Ti2Ru4Ga3 (space group P-3m1) by r²SCAN => g(E_F) 0.24 per eV per atom
Rb3CdSn4 (space group Pmmn) by r²SCAN => g(E_F) 0.30 per eV per atom
V12CoSi3 (space group Pmmm) by r²SCAN => g(E_F) 0.92 per eV per atom
Ca6RhCu2 (space group P21/c) by r²SCAN => g(E_F) 0.57 per eV per atom
Ti2Ni2Ir2ZnAl (space group P-4m2) by r²SCAN => g(E_F) 0.49 per eV per atom
Y2GaAlC (space group P4/mmm) by r²SCAN => g(E_F) 0.22 per eV per atom
V2CrPd6 (space group Fmmm) by r²SCAN => g(E_F) 0.67 per eV per atom
Ti2Si (space group Pnma) by r²SCAN => g(E_F) 0.79 per eV per atom
HoAuIn (space group P-62m) by r²SCAN => g(E_F) 0.32 per eV per atom
Sc2Ir12Si7 (space group P-6) by r²SCAN => g(E_F) 0.26 per eV per atom
Y2Cu3AgAl4 (space group P-4m2) by r²SCAN => g(E_F) 0.44 per eV per atom
Sr2LaSb2 (space group P-3m1) by r2SCAN+rVV10 => g(E_F) 0.44 per eV per atom
Ba2Pd2SbAs (space group P-6m2) by r2SCAN+rVV10 => g(E_F) 0.68 per eV per atom
ScTi2PtN (space group I4/mcm) by r²SCAN => g(E_F) 0.29 per eV per atom
Ba4SrCa4 (space group I4/mmm) by r²SCAN => g(E_F) 1.04 per eV per atom
Sc3Pd2Si4 (space group C2/m) by r²SCAN => g(E_F) 0.34 per eV per atom